Formula  Symmetry  Case  Method  Remark  Result
CsAgO  I4/mmm  N on O's site, in the growth that favours it most  r2SCAN+rVV10 with HSE06 band edges  -  formation energy with Fermi level at valence band top (charge 0) 3.46 eV; formation energy with Fermi level at valence band top (charge -1) 5.76 eV
Ta2Ni3S8  Pbam  interstitial H, in the growth that favours it most  r2SCAN with HSE06 band edges  further charges may be stable  formation energy with Fermi level at valence band top (charge +1) 0.27 eV
scandium indium oxide (ScInO₃)  R3̄, No. 148  antisite indium on the scandium sublattice, in the growth regime where the defect forms most readily  r2SCAN with HSE06 band edges  -  formation energy with Fermi level at valence band top (charge 0) 0.07 eV
orthorhombic perovskite strontium zirconium trioxide  Pnma, No. 62  nitrogen-on-oxygen substitution, 8d site (0.21, 0.54, 0.71), growth conditions most favorable to the defect  r2SCAN with HSE06 band edges  further charges may be stable  formation energy with Fermi level at valence band top (charge +3) -3.10 eV; formation energy with Fermi level at valence band top (charge +2) -1.72 eV; formation energy with Fermi level at valence band top (charge 0) 1.99 eV; formation energy with Fermi level at valence band top (charge -1) 4.14 eV
indium monophosphide  -  antisite indium on the phosphorus sublattice, in the growth regime where the defect forms most readily  r2SCAN+rVV10 with HSE06 band edges  -  formation energy with Fermi level at valence band top (charge +2) 1.35 eV; formation energy with Fermi level at valence band top (charge +1) 1.62 eV; formation energy with Fermi level at valence band top (charge 0) 2.26 eV; formation energy with Fermi level at valence band top (charge -1) 3.25 eV; formation energy with Fermi level at valence band top (charge -2) 4.74 eV
CsSe₃Te  P2₁/c, No. 14  chlorine-on-selenium substitution, Wyckoff position 4e (0.35, 0.01, 0.71), at the chemical potential limit most favorable to the defect  r2SCAN+rVV10 with HSE06 band edges  further charges may be stable  formation energy with Fermi level at valence band top (charge +1) 0.89 eV; formation energy with Fermi level at valence band top (charge -1) 1.49 eV
MgAl2O4  Cmcm  Al vacancy, in the growth that favours it most  r2SCAN with HSE06 band edges  -  formation energy with Fermi level at valence band top (charge +1) 4.13 eV; formation energy with Fermi level at valence band top (charge -2) 7.31 eV; formation energy with Fermi level at valence band top (charge -3) 10.25 eV
As₂BaGe₂  P4₂mc, No. 105  selenium-on-arsenic substitution, in the growth regime where the defect forms most readily  r2SCAN+rVV10 with HSE06 band edges  -  formation energy with Fermi level at valence band top (charge +1) 1.00 eV; formation energy with Fermi level at valence band top (charge 0) 1.69 eV; formation energy with Fermi level at valence band top (charge -1) 2.41 eV
C11H16Cl3N5Pd  P-1  Cl vacancy, site 2i at 0.33 0.46 0.28, in equilibrium with the phases into which the crystal would decompose  r2SCAN+rVV10 with HSE06 band edges  -  formation energy with Fermi level at valence band top (charge +1) -0.41 eV; formation energy with Fermi level at valence band top (charge 0) 0.92 eV; formation energy with Fermi level at valence band top (charge -1) 3.30 eV
Rb6InP3S14  C2/c  F on S's site, site 8f at 0.07 0.05 0.35, in the growth that favours it most  r2SCAN+rVV10 with HSE06 band edges  -  formation energy with Fermi level at valence band top (charge +1) -0.58 eV; formation energy with Fermi level at valence band top (charge 0) 1.57 eV; formation energy with Fermi level at valence band top (charge -1) 3.35 eV
BaCuFSe  P4/nmm, No. 129  antisite selenium on the fluorine sublattice, in the growth regime where the defect forms most readily  r2SCAN with HSE06 band edges  -  formation energy with Fermi level at valence band top (charge 0) 3.49 eV; formation energy with Fermi level at valence band top (charge -1) 3.59 eV
indium aluminum arsenide (InAl₂As₃)  Cc, No. 9  interstitial hydrogen atom, in the growth regime where the defect forms most readily  r2SCAN+rVV10 with HSE06 band edges  -  formation energy with Fermi level at valence band top (charge +1) 1.10 eV; formation energy with Fermi level at valence band top (charge 0) 2.73 eV; formation energy with Fermi level at valence band top (charge -1) 2.95 eV